First-principles data

At the r2SCAN meta-GGA level, YCu₄Zn (F4̄3m, No. 216) shows an average Y Bader charge of 1.65 e, an average Cu Bader charge of -0.39 e and an average Zn Bader charge of -0.10 e.
According to r2SCAN+rVV10 on a learned potential's paths, migration of the Al interstitial in Al₂SbAs (P4̄m2, No. 115) (ion charge: 3, path: the easiest that leads in all three directions) has an energy barrier for 3D migration of 1.13 eV.
At the r2SCAN+U level, Ca₂TiTaO₆ (C2/m, No. 12) shows a stiffness matrix element C11 of 275 GPa, a stiffness matrix element C12 of 106 GPa, a stiffness matrix element C13 of 146 GPa, a stiffness matrix element C22 of 280 GPa, a stiffness matrix element C23 of 106 GPa and a stiffness matrix element C33 of 310 GPa.
According to r2SCAN with HSE06 band edges, the H interstitial in CuNbO₃ (C2/m, No. 12) (under the most favorable growth conditions for the defect) has a defect formation enthalpy with the Fermi energy at midgap of 0.59 eV.
At the r2SCAN with HSE06 band edges level, a substitutional O impurity at the P site in 2-MnP₄ (2i site at (0.3, 0.65, 0.42), under the growth conditions most favorable for the defect) (remark: further charges may be stable) shows a defect formation enthalpy with the Fermi energy at midgap of 2.77 eV.
At the r2SCAN with HSE06 band edges level, a Si antisite on the Be site in Cu₂BeSiS₄ (I4̄2m, No. 121) (remark: further charges may be stable) shows a zero-phonon line for electron capture in charge state +1 of 1.42 eV, a relaxation energy for electron capture in charge state +1 of 0.61 eV, a peak emission energy Eem for electron capture at charge +1 (if radiative) of 0.80 eV and a PL FWHM (300 K, electron capture, initial charge +1) of 0.45 eV.
At the PBE0 level, BeSe₂ (Pnnm, No. 58) (under 6 GPa) shows a calculated minimum vertical band gap of 1.932 eV.
According to r2SCAN+rVV10, a tetragonal AlInP₂(001) [zincblende (100)]/titanium dioxide (100) [P4₂/mnm] junction has an ideal work of separation of 0.44 J m-2, a minimum atom–atom distance between film and substrate of 2.17 Å and an interfacial dipole of -0.88 eV.
At the r2SCAN with HSE06 band edges level, a substitutional C impurity at the N site in α-CaSiN₂ (8c site at fractional coordinates (0.15, 0.72, 0.04), growth optimized for forming this defect) shows a defect formation enthalpy with the Fermi energy at midgap of 1.35 eV.
At the r2SCAN meta-GGA level, WCrCoIr (Pmmm, No. 47) (remark: metallic, and in good metals electrons carry most of the heat) shows a B/G ratio of 1.67, a longitudinal speed of sound of 5.11 km/s, a shear wave velocity of 2.95 km/s, an average sound speed v_avg of 3.28 km/s, a Debye temperature (ΘD) of 413 K and a minimum lattice thermal conductivity of 1.1 W/(m·K).
At the HSE06 hybrid DFT level, Ce2SeCl2 (R-3m) shows a calculated electronic band gap of 0.00 eV.
According to r2SCAN meta-GGA, Na₂WTe₄O₁₂ (C2/c, No. 15) (300 K) has a cubic force at classical thermal amplitudes (% of harmonic) of 16, a % of heat-carrying phonon scattering from 4ph processes of 14 and a coherence contribution to lattice thermal conductivity in percent of 40.
At the r2SCAN meta-GGA level, CaPtAl (Pnma, No. 62) shows a room-temperature resistivity of 22.5 μΩ·cm.
At the HSE06 hybrid DFT level, CsRbEu₂Sb₂ (P4mm, No. 99) shows a calculated electronic band gap of 1.48 eV.
At the r2SCAN meta-GGA level, SrCu₂(BO₃)₂ (I4/mcm, No. 140) shows a modulus of rigidity of 33.1 GPa, an E of 88.0 GPa, a Poisson's ratio ν of 0.33, a ρ_calc of 4.08 g cm⁻³, a bulk modulus of elasticity of 58.6 GPa and a universal elastic anisotropy (AU) of 18. Experiment gives SrCu2(BO3)2 (tetragonal, I-42m) a density of 4.1 g/cm³.
At the r2SCAN with HSE06 band edges level, N on O's site in Sn(SO3)2 (P21/c) (site 4e at 0.37 0.65 0.58, in the growth that favours it most) shows a defect formation enthalpy with the Fermi energy at midgap of 2.90 eV.